Within r²SCAN+U, FeOF [Pnma] is found to have a largest atomic moment of 3.86 μB, a magnetisation of 0.00 T and a lead of parallel spins over the best other order of -215.9 meV per magnetic atom. Measurements on FeOF (tetragonal, P42/mnm) find an ordered moment of 4.8 μB (for Fe, neutron diffraction).
MgO [P63/m] was studied in GAM, where its computed band gap equals 3.14 eV. When MgO (Fm-3m) is measured, the band gap is 7.8 eV (direct).